Computed values

PbGe2F6 (space group C2/m) / PET-MAD-S 1.6 (machine-learned potential) / unit-cell volume: 308.1 Å³ / number of formula units Z: 2
VO(SeO3)F (space group P2_1) / r2SCAN+rVV10 / unit cell volume: 182.7 Å³ / number of atoms in the cell: 14 / volume per atom: 13.05 Å³
TiNiGe (space group Pnma) / GGA-PBEsol / conventional cell volume (12 atoms): 162.1 Å³
zincblende lead monoselenide / PBE+U / volume of the conventional unit cell (Z = 4): 327.5 Å³
PbZn3Se2Te2 (space group Cm) / OFR2 / unit cell volume (Z = 2): 440.8 Å³
Mg2Ge2As3P (space group C2) / DFT-LDA / unit cell volume (16 atoms): 381.7 Å³
BaYGe2 (space group Pmmn) / r2SCAN meta-GGA / unit cell volume: 259.8 Å³ / number of formula units Z: 2
Sr2CrGaO5 (space group Ima2) / PBE+U / unit cell volume (36 atoms): 496.4 Å³ / volume per atom: 13.79 Å³